DFT results

formula  space group  functional  remark  net moment [μB/atom]
SrNiP2O7  P21/c  r²SCAN+U  -  0.0
MnSn3O8  R-3m  rev-vdW-DF2  -  0.2
Mg2HfV2O6  Pnma  r²SCAN+U  -  0.0
Mn$_2$Al$_3$  I4/mmm  DFT (r2SCAN)  -  0.0
HgAlSbTe  Pmm2  r²SCANh  -  0.0
Y$_{11}$Al$_{20}$RuO$_{48}$  F222  DFT (r2SCAN)  the magnetic order is undecided  0.0
Ni2CrSe4  Imma  DFT (r2SCAN)  -  0.3
Ni$_2$O$_3$  R$\bar{3}$c  r²SCAN+U  -  0.4